Simulation summary

crystal	symmetry	system	functional	remark	result	measured
AlGeTe	R-3m	-	r²SCAN+rVV10	-	square root of the per-axis mean-square displacement (MSD) of Al at 0 K 0.055 angstrom; square root of the per-axis mean-square displacement (MSD) of Ge at 0 K 0.044 angstrom; square root of the per-axis mean-square displacement (MSD) of Te at 0 K 0.042 angstrom	-
Ag2Li2SrP2	R-3m	-	MACE-MPA-0 (machine-learned potential)	-	lowest ω_opt(Γ) (< 0 if imaginary) 66.24 1/cm	-
Mg3HfTi2N6	C2/m	-	r²SCAN	-	effective hole mass parallel to b 0.41 m_e; hole effective mass along [100] 0.42 m_e; effective mass of holes along c* 2.1 m_e	-
MgAg3Al	P21/c	-	r²SCAN	-	N_4d(E_F) of Ag in states/(eV·Ag atom) 0.048; N_3p(E_F) of Al in states/(eV·Al atom) 0.52	-
spinel ZnCr2S4	-	-	vdW-DF-cx	-	spin magnetic moment of Cr 2.58 μ_B	-
ScPt4In3	I4/mmm	-	r²SCAN	-	Drude plasma frequency 5.20 eV; √⟨v_F²⟩ 8.02 ×10⁵ m/s; interconnect figure of merit ρλ 15.1 ×10⁻¹⁶ Ω m²; minimum plasma energy ħω_p 3.03 eV; maximum plasma frequency 6.00 eV; product of resistivity and electron mean free path along the most favourable axis 11.5 ×10⁻¹⁶ Ω m²	-
CaIBr	P2_1/m	-	r²SCAN+rVV10	-	nearest-neighbour bond length d(Ca–Br) 2.90 angstrom; nearest-neighbour bond length d(Ca–I) 3.12 angstrom	-
TiNbCoNiCu2	P3m1	1 + 1 superlattice	rev-vdW-DF2	-	DOS within ~0.4 eV of E_F 0.844 states/eV per atom	-
CrB-type CaSi	Cmcm	-	r²SCAN	-	ρλ figure of merit along the worst transport axis 51.8 ×10⁻¹⁶ Ω m²	-
YPd3	P6_3/mmc	-	r²SCAN	metallic, and in good metals electrons carry most of the heat	bulk-to-shear modulus ratio 2.90; speed of sound (longitudinal) 4.49 km s⁻¹; sound velocity v_T (shear mode) 2.18 km s⁻¹; mean sound velocity v_m 2.45 km s⁻¹; Debye temperature 282 K; κ_ph,min 0.74 W/m·K	YPd3 (Pm-3m): Debye temperature = 312 K (polycrystal, calorimetric, low-temperature specific heat)
CuSnS3	R-3	-	HSE06+D3(BJ)	-	lowest ω_opt(Γ) (< 0 if imaginary) 61.04 1/cm	-
La2Rh4Sn3Sb	P-4m2	-	r²SCAN	-	atomic volume 21.9 Å^3/atom	-
(301) Fe8Al surface	I4/mmm	-	r²SCAN	-	surface energy 2.36 J/m²	-
Y2In2AlN5	R-3m	-	HISS	without LO-TO splitting	top zone-centre optical mode 693 1/cm	-
Tl2CuPa2S6	C2/m	-	r²SCAN+rVV10	-	electron DOS effective mass 4.2 m_e; effective density of states in the conduction band at 300 K 2.1e+20 cm⁻³; energy separation to the next conduction band of the same spin 0.01 eV; E_CBM(opposite spin) − E_CBM 0.23 eV; hole effective mass 25 m_e; hole density-of-states effective mass 11 m_e	-
MoRh2Pt2	C2/m	-	r²SCAN	-	interband part of Im ε(ω) at a photon energy of 3 eV 22; interband part of Im ε(ω) at a photon energy of 5 eV 6.3	-
Hf4TiCrC4	C2/m	neutral N interstitial, 30-atom cell, from the pure elements	mBEEF	doubtful: it includes the strain energy of another functional's geometry	E_form -3.30 eV	-
β-InSe	P63/mmc	+2% biaxial strain in the (0001) plane	r²SCAN+D3(BJ)	-	ΔE vs. the undeformed cell 5.895 meV atom⁻¹; mean biaxial stress (tension positive) 1.570 GPa	-
matlockite-type lanthanum oxybromide (001)–titanium(0001) interface	-	-	r²SCAN+rVV10	this method failed a lab check: a work of adhesion's change between two substrates	ideal work of separation 0.810 J/m²; effective work of adhesion min(W_sep, 2γ_metal) 0.809 J/m²; contact angle (CA) 132 °	-
Ca2N2F	C2/c	-2% biaxial strain in the (001) plane	r²SCAN	-	a-axis lattice constant 12.23 angstrom; length of lattice vector b 3.987 angstrom; cell parameter along the c axis 6.184 angstrom; ρ_calc 2.943 g/cm^3; mean nearest-neighbor separation 1.891 angstrom; shortest N–neighbor distance in the first coordination shell 1.324 angstrom	-
ScCoGa2	Pnma	-	r²SCAN	-	unscreened intraband plasma energy 3.36 eV; minimum unscreened plasma energy over polarizations 1.76 eV; ħω of the lowest plasmon 14.88 eV; opaque-surface solar absorptance α_sol 45 %; visible transmittance T_vis at a film thickness of 10 nm 22 %; hyperbolic spectral bandwidth Δ(ħω) 0.00 eV	-
(001) pseudobrookite Sc2TiO5 surface	-	10.0 Å film	r²SCAN	-	surface ionization potential 7.67 eV	-
BaC8	P6/mmm	-	r²SCAN	-	stiffness coefficient c11 658 GPa; stiffness coefficient c12 88.0 GPa; stiffness coefficient c13 17.2 GPa; stiffness coefficient c33 118 GPa; stiffness coefficient c44 11.7 GPa	-
(010) RuSnSe surface	P2_1/c	9.4 Å film	GGA-PBEsol	-	vacuum work function 4.50 eV	-